Simulation summary

Co2B (I4/mcm)
functional: rev-vdW-DF2
magnetic moment: 1.93 μB/formula unit

Fe5Ni3 (P4/mmm)
functional: DFT-r2SCAN
magnetic moment: 15.67 μB/formula unit

Sr4SnBi4 (P-43n)
functional: r2SCAN+rVV10
magnetic moment: 0.00 μB/formula unit

LaCuO3 (R-3c)
functional: r2SCAN+U
magnetic moment: 0.00 μB/formula unit

RbFeCl3·2H2O (Pcca)
functional: r2SCAN+U
magnetic moment: 0.00 μB/formula unit

Ag3Sn (P63/mmc)
functional: DFT-r2SCAN
magnetic moment: 0.00 μB/formula unit

monoclinic zirconium oxide
functional: DFT-r2SCAN
magnetic moment: 0.00 μB/formula unit

Cs2CdGeO4 (Pca21)
functional: r2SCAN+rVV10
magnetic moment: 0.00 μB/formula unit